Calculated properties

Calculations on zinc-blende indium(III) phosphide (space group F-43m, no. 216) (temperature: 600, bands: hse06, carriers: holes, doping: 19) with AMSET without the carriers' screening of phonons (r2SCAN's bands fitted to HSE06's, without spin-orbit coupling) yield an AMSET-calculated hole mobility μ<sub>h</sub> at 600 K of 55 cm²/Vs, an AMSET hole mobility along the second-best axis at 600 K of 55 cm²/Vs, a fraction of hole scattering due to polar phonons in the pure crystal at 600 K of 89 %, a polar optical phonon scattering rate of holes in the pure crystal at 600 K of 60.5 per ps, a μ<sub>h</sub> (p = 10¹⁹ cm⁻³, 600 K, AMSET) of 40 cm²/Vs and a p-type conductivity at p = 10¹⁹ cm⁻³ and 600 K (AMSET) of 64 S/cm.

With AMSET without the carriers' screening of phonons (r2SCAN's bands fitted to HSE06's, with spin-orbit coupling), we obtain for orthorhombic K<sub>2</sub>WSe<sub>4</sub> (potassium tetraselenotungstate) (space group Pnma, no. 62) an AMSET-calculated hole mobility μ<sub>h</sub> at 600 K of 2 cm²/Vs, a maximum p-type power factor at 600 K from AMSET of 2.2 μW/(cm K²), an AMSET thermopower at 600 K for 10¹⁹ cm⁻³ hole doping of 431 μV/K, a maximum p-type thermoelectric figure of merit at 600 K (assumed κ<sub>L</sub>) of 0.13, an AMSET hole mobility along the second-best axis at 600 K of 1 cm²/Vs and a polar optical phonon scattering rate of holes in the pure crystal at 600 K of 532.4 per ps.